Calculated properties

Formula, Method, Remark, Allen-Feldman thermal conductivity at 300 K [W/m·K], 300 K thermal diffusivity [mm²/s]
a-Ga10Ge15Se75, r2SCAN+rVV10, a learned potential made the glass; this method failed its lab check; its conductivities tend to be low, 0.138, 0.105
amorphous 53.8Ta2O5·46.2ZrO2, r2SCAN+rVV10, a learned potential made the glass; this method failed its lab check; its conductivities tend to be low, 0.755, 0.328
amorphous In58Sn26W16 oxide, r2SCAN+rVV10, a learned potential made the glass; this method failed its lab check; its conductivities tend to be low, 0.706, 0.296
amorphous Zr54La27Ti19 oxide, r2SCAN+rVV10, a learned potential made the glass; this method failed its lab check; its conductivities tend to be low, 0.874, 0.367
a-Sb41Te59, r2SCAN+rVV10, a learned potential made the glass; this method failed its lab check; its conductivities tend to be low, 0.161, 0.141
amorphous 48.4Al2O3·36.1SiO2·15.6La2O3, r2SCAN+rVV10, a learned potential made the glass; this method failed its lab check; its conductivities tend to be low, 0.915, 0.431
amorphous Hf80La20 oxide, r2SCAN+rVV10, a learned potential made the glass; this method failed its lab check; its conductivities tend to be low, 0.796, 0.329
amorphous 72.6HfO2·27.4Al2O3, r2SCAN+rVV10, a learned potential made the glass; this method failed its lab check; its conductivities tend to be low, 0.880, 0.341
a-(In2O3)0.429(SnO2)0.571, r2SCAN+rVV10, a learned potential made the glass; this method failed its lab check; its conductivities tend to be low, 0.808, 0.326
a-Sn15As50Te35, r2SCAN+rVV10, a learned potential made the glass; this method failed its lab check; its conductivities tend to be low, 0.155, 0.116
a-In5Ge8Se87, r2SCAN+rVV10, a learned potential made the glass; this method failed its lab check; its conductivities tend to be low, 0.135, 0.105
a-Si0.6La0.24Al0.16O0.57N0.82, r2SCAN+rVV10, a learned potential made the glass; this method failed its lab check; its conductivities tend to be low, 0.826, 0.404